Calculated properties

When Mn4HgSeTe4 (I-4) is calculated with GGA-PBEsol (remark: not the ground state), the magnetic moment is 19.63 μB per formula unit.

We ran r²SCAN on Sr2Ti2Sb2OF2 (I4/mmm) and found that its magnetic moment is 0.00 μB per formula unit.